tetragonal BiPd5Sb [#123] was studied in r2SCAN, where its Fermi-level DOS projected onto Pd 4d orbitals (per eV per Pd atom) equals 0.51, its Fermi-level DOS projected onto Bi 6s orbitals (per eV per Bi atom) equals 0.10, its Fermi-level DOS projected onto Bi 6p orbitals (per eV per Bi atom) equals 0.88, its Fermi-level DOS projected onto Sb 5s orbitals (per eV per Sb atom) equals 0.14 and its Fermi-level DOS projected onto Sb 5p orbitals (per eV per Sb atom) equals 0.58.
Within r2SCAN+rVV10, AgGaTe2 (110) on a Ba2BiSbO6 (10-14) substrate, fit 2 is found to have an interfacial work of separation of 0.583 J/m², a shortest interatomic distance across the interface of 1.81 Å and a potential step due to the interface dipole of -0.000139 eV.
triclinic Cl2O3RbSeY [#2] was studied in r2SCAN, where its relative change in cell parameter a (%) for a relative volume change of 1% equals 0.11, its percent change in lattice parameter b per 1% change in volume equals 0.17 and its axial strain ε_c (%) at a volume strain of 1% equals 0.74.
Within r2SCAN, ZrNiGe [Pnma] is found to have a shear modulus of 90.2 GPa, a Young's modulus of 228 GPa, a negative ratio of transverse to axial strain of 0.27, a crystal density of 7.93 g/cm³, a bulk modulus −V(∂P/∂V) of 163 GPa and a universal elastic anisotropy index of 0.13.
trigonal Ba3NiO9Os2 [#164] was studied in HSE06, where its largest absolute integrated magnetization in any Ni atomic sphere equals 1.76 μ_B, its largest absolute integrated magnetization in any Os atomic sphere equals 1.31 μ_B and its largest absolute integrated magnetization in any O atomic sphere equals 0.18 μ_B.
Fe2Co5Ni3 [C2/m] was studied in PBEsol, where its ⟨d⟩ from the Co site to its 12 NNs equals 2.458 Å.
tetragonal Dy4O7S3Si2 [#141] was studied in r2SCAN (remark: 4f levels left out), where its energy above the hull (EAH) equals 0.0 meV per atom and its crystal density equals 6.58 g/cm³. When it is measured, the density is 6.519 g/cm³ (tetragonal, calculated from X-ray cell).
Within r2SCAN, La2ScZn [Imm2] is found to have a heat of formation of -0.1 eV per atom.
Within r2SCAN+rVV10, MoSi2N4 on HgI2 is found to have an interfacial binding energy (E_b) of 12.2 meV/Å^2, a d_interlayer of 3.50 Å and an interface dipole barrier of -0.0659 eV.
Within r2SCAN+rVV10, triclinic C6H10O3N2·H2O [#1] is found to have an average atomic basin volume of carbon from Bader analysis of 6.7 Å³, an average atomic basin volume of hydrogen from Bader analysis of 4.4 Å³, an average atomic basin volume of oxygen from Bader analysis of 16.8 Å³ and an average atomic basin volume of nitrogen from Bader analysis of 13.1 Å³.
monoclinic NpS4Tl5 [#12] was studied in r2SCAN+rVV10, where its magnitude of the Np spin magnetic moment with spin-orbit coupling equals 3.35 μ_B and its total spin moment M_spin with spin–orbit coupling (SOC) equals 3.65 μB per formula unit.
Within LDA, cubic Cr4GaSe4Te4 [#216] (cell parameters taken from Mo4GaTe4Se4) (remark: doubtful: the smearing may have much effect on the result) is found to have a DOS spin polarization near E_F of -10.88 % and a largest on-site spin moment of 0.195 μ_B.
Within r2SCAN, rhombohedral ordered Ba0.8Sr0.2HfO3 [#166] is found to have a valence-band hole effective mass within the ab plane of 2.2 m₀ and a m*_h,∥c of 2.2 m₀.
Within r2SCAN shifted to the HSE06 gap, tetragonal F8Rb3Te [#121] is found to have a calculated absorption onset relative to the band gap of 0.10 eV, an absorption threshold for vertical transitions at α = 10 μm⁻¹ of 1.50 eV, a coefficient of direct absorption for 589 nm light of 0.00 per μm and a photovoltaic efficiency limit of a 0.5 μm film from direct optical transitions of 8.5 %.
Within r2SCAN, Ca3Pd6In2 [Im-3m] is found to have a volume-normalised absorption cross-section of a small spherical particle in water over 400–700 nm of 21 μm²/μm³ and a volume-normalised absorption cross-section of a small spherical particle in water over 700–1350 nm of 6.9 μm²/μm³.
monoclinic AsOPTi6 [#8] was studied in MACE-MPA-0 (machine-learned potential), where its volume per atom equals 14 Å^3/atom.
Holes in Ca3GaN3 [P63/m] was studied in HSE06 + spin-orbit coupling, where its S (300 K, doping 1e+18 cm⁻³) equals 672 μV K⁻¹, its S (300 K, doping 1e+19 cm⁻³) equals 474 μV K⁻¹, its S (300 K, doping 1e+20 cm⁻³) equals 276 μV K⁻¹ and its S (300 K, doping 1e+21 cm⁻³) equals 91 μV K⁻¹.
A two-dimensional crystal of Br2Cd (bilayer, parallel stacking, Br over Br) was studied in GLLB-SC, where its calculated bandgap equals 5.3 eV.
P-type carriers in cubic Pt3Zr was studied in HSE06 + spin-orbit coupling, where its (S²σ/τ)_max at room temperature equals 0.77 ×10¹⁰ W/(m K² s), its (S²σ/τ)_max at T = 600 K equals 0.39 ×10¹⁰ W/(m K² s) and its (S²σ/τ)_max at T = 900 K equals 0.95 ×10¹⁰ W/(m K² s).
orthorhombic As2OSeSr5 [#36] (calculated at 600 K) was studied in r2SCAN+rVV10, where its median phonon MFP for thermal transport equals 5.4 nm, its median speed of heat-carrying phonons equals 1.8 km s⁻¹ and its thermal-conductivity-weighted median phonon lifetime equals 2.7 ps.
hexagonal AuC3Nb4 [#194] was studied in r2SCAN, where its Fermi-level DOS projected onto Nb 4d orbitals (per eV per Nb atom) equals 0.74, its Fermi-level DOS projected onto Au 5d orbitals (per eV per Au atom) equals 0.24 and its Fermi-level DOS projected onto C 2p orbitals (per eV per C atom) equals 0.10.
Within r2SCAN, hexagonal AmO11Ta4 [#182] is found to have an on-site magnetic moment m_Am of 6.06 μ_B.
orthorhombic MnTi3 [#71] was studied in r2SCAN, where its d_NN(Ti–Mn) equals 2.44 Å.
Within r2SCAN, tetragonal Co2Ga4Rh [#139] is found to have a stiffness coefficient c11 of 215 GPa, a stiffness coefficient c12 of 132 GPa, a stiffness coefficient c13 of 120 GPa, a stiffness coefficient c33 of 210 GPa, a stiffness coefficient c44 of 98.4 GPa and a stiffness coefficient c66 of 99.7 GPa.
cubic CdSe (110) on an AlSb (110) substrate was studied in r2SCAN+rVV10, where its interfacial work of separation equals 1.28 J/m², its shortest interatomic distance across the interface equals 2.44 Å and its potential step due to the interface dipole equals -0.00529 eV.
Within r2SCAN, orthorhombic ordered Ba0.125Sr0.375Ca0.5 [#31] is found to have an average QTAIM charge of Ba of 0.53 e, an average QTAIM charge of Sr of 0.64 e and an average QTAIM charge of Ca of -0.61 e.
Within HSE06 + spin-orbit coupling, p-type carriers in hexagonal BCdLiO3 is found to have a (S²σ/τ)_max at room temperature of 5.6 ×10¹⁰ W/(m K² s), a (S²σ/τ)_max at T = 600 K of 12 ×10¹⁰ W/(m K² s) and a (S²σ/τ)_max at T = 900 K of 15 ×10¹⁰ W/(m K² s).
The (102) surface plane of tetragonal BeMgSe2 [#122] was studied in r2SCAN+rVV10, where its specific surface energy equals 0.6 J/m².
Within r2SCAN, tetragonal La4NiZn3 [#123] is found to have a heat of formation of -0.3 eV per atom.
The (041) surface plane of orthorhombic Ag2LiMg2 [#63] was studied in r2SCAN, where its specific surface energy equals 0.9 J/m².
orthorhombic Ba2BiPd2 [#71] was studied in r2SCAN+rVV10, where its volume-normalised absorption cross-section of a small spherical particle in water over 400–700 nm equals 17 μm²/μm³ and its volume-normalised absorption cross-section of a small spherical particle in water over 700–1350 nm equals 8.2 μm²/μm³.
tetragonal Fe3O4 [#141] (transition: Curie) was studied in HSE06 fit to orders, Monte Carlo, where its Curie point from an HSE06 fit to magnetic orderings equals 351 K. In the lab, Fe3O4 (Fd-3m) shows a Curie temperature of 860 K (bulk).